Simulation summary

Compound; Symmetry; Functional; Result
triclinic Ca₂MnTaO₆; P1̄, #2; r²SCAN+U; "elastic constant (C44) 106 GPa; elastic constant (C55) 90.6 GPa; elastic constant (C66) 73.0 GPa; elastic constant (C14) 4.7 GPa; elastic constant (C15) -9.7 GPa; elastic constant (C16) -24.3 GPa"
monoclinic Ba₃Pt₂As₄; C2/m, #12; r²SCAN+rVV10; elastic constant (C46) -2.1 GPa
hexagonal Tl₃OCl; P6₃/mmc, #194; r²SCAN+rVV10; "elastic constant (C11) 47.9 GPa; elastic constant (C12) 32.8 GPa; elastic constant (C13) 14.8 GPa; elastic constant (C33) 57.3 GPa; elastic constant (C44) 4.4 GPa"
triclinic C₁₃H₁₁BrN₂O; P1̄, #2; r²SCAN+rVV10; "elastic constant (C11) 11.5 GPa; elastic constant (C12) 9.0 GPa; elastic constant (C13) 10.2 GPa; elastic constant (C22) 19.2 GPa; elastic constant (C23) 7.9 GPa; elastic constant (C33) 27.3 GPa"
orthorhombic BaEu₂CoO₅; Immm, #71; r²SCAN+U; "elastic constant (C11) 253 GPa; elastic constant (C12) 60.6 GPa; elastic constant (C13) 95.1 GPa; elastic constant (C22) 246 GPa; elastic constant (C23) 67.1 GPa; elastic constant (C33) 235 GPa"
monoclinic KBeCl₃; C2/m, #12; r²SCAN+rVV10; elastic constant (C46) 0.8 GPa
monoclinic CaY₂Zr₃N₆; C2/m, #12; r2SCAN; "elastic constant (C44) 161 GPa; elastic constant (C55) 149 GPa; elastic constant (C66) 143 GPa; elastic constant (C15) 7.4 GPa; elastic constant (C25) -3.5 GPa; elastic constant (C35) -2.4 GPa"
monoclinic Zr₂Fe₂Ge₂C; C2/m, #12; r2SCAN; elastic constant (C46) -6.0 GPa